1. HfH$_2$S$_2$ [C2/m, No. 12]: DFT (LDA) B$_0$ 27 GPa